DFT results

At the r2SCAN meta-GGA level, Ba3NiZn2 (Pnma, No. 62) shows a DOS at the Fermi level of 0.88 per eV per atom.